Ba2Ni3O8 (C2/m), valence-band holes | r2SCAN+U + SOC (remark: The undoped crystal's own electrons and holes change the coefficient by 10 μV/K or more up to 10¹⁸ per cm³ at 600 K and up to 10¹⁹ at 900 K, and the second set's often at heavier doping and lower temperature too. Those values hang on the gap, and on giving electrons and holes the same relaxation time. HSE06 gives these bands a gap of 2.23 eV) | Seebeck coefficient (1e+18 cm⁻³ doping, 300 K) 704 μV/K | Seebeck coefficient (1e+19 cm⁻³ doping, 300 K) 506 μV/K | Seebeck coefficient (1e+20 cm⁻³ doping, 300 K) 308 μV/K | Seebeck coefficient (1e+21 cm⁻³ doping, 300 K) 118 μV/K
HfF4·3H2O (P21/c) | r2SCAN+rVV10 shifted to the HSE06 gap | 589 nm index of refraction with vibration direction approximately normal to (100) 1.48 | refractive index for 589 nm light polarised parallel to the b-axis 1.51 | refractive index (589 nm, 10° from c) 1.54
Nb2RuNi (P4/mmm), cell parameters taken from W2RuNi | BEEF-vdW | wavenumber of the lowest-lying optical phonon at the Brillouin zone centre (negative if imaginary) 127.4 cm^-1
Hf2Pd2AlSb (I-42d), 121Sb Mössbauer spectrum | r2SCAN | chemical isomer shift of antimony with respect to InSb 2.26 mm/s | quadrupolar coupling constant at the Sb nucleus -0.82 mm/s | Sb-site V_zz 1.87 ×10²¹ V/m² | EFG asymmetry parameter η at the Sb site 0.00